Crystal & Space group & Functional & Isochoric heat capacity (50 K) [J/(mol K)] & Isochoric heat capacity (100 K) [J/(mol K)] & Isochoric heat capacity (200 K) [J/(mol K)] & Isochoric heat capacity (298 K) [J/(mol K)] & Isochoric heat capacity (600 K) [J/(mol K)] & Isochoric heat capacity (1000 K) [J/(mol K)] \\
\hline
Ba₃SeS₂ & P3̄m1, No. 164 & r2SCAN+rVV10 & 66.6 & 115.2 & 139.2 & 144.6 & 148.2 & 149.4 \\